Compound  Space group  Method  Remark  Result
C12H16MgO8  #14  r2SCAN+rVV10  -  electron effective mass 8.70 mₑ
Sn(100) grown on Ta3S2(010)  -  r2SCAN+rVV10  -  separation work 0.453 J/m^2; shortest film–substrate distance 2.89 Å; work function difference (film minus the substrate) -0.828 eV
C16H48Si8  P-1  r2SCAN+rVV10  -  shear modulus 4.1 GPa; modulus of elasticity 10.5 GPa; transverse contraction ratio 0.28; mass density 1.10 g/cc; bulk modulus 7.8 GPa; AU 1.4
La4AgAuN  #63  DFT (r2SCAN)  -  real part of the dielectric function at 633 nm -2.7; ε″(633 nm) 16
RuGe(100) covered by Pb(100)  -  r2SCAN+rVV10 with HSE06 band edges  this method failed a lab check: a barrier's change between two metals on one substrate  electron barrier height 0.35 eV; hole barrier height 0.20 eV
Au8In2Sb  #12  DFT (r2SCAN)  -  first-neighbor distance r(Au–Au) 2.74 Å; closest Au–Sb contact distance 2.77 Å; closest Au–In contact distance 2.83 Å
K3La2PaSe6  #12  r2SCAN+rVV10  -  principal component of the electric field gradient at the lanthanum site 3.75 ×10²¹ V/m²; EFG asymmetry (La) 0.01; size of the La NMR quadrupolar coupling CQ 18.7 MHz; highest ν_NQR(La) 4.00 MHz
V3Sb4  #12  DFT (r2SCAN)  -  magnetization M 0.00 μB/atom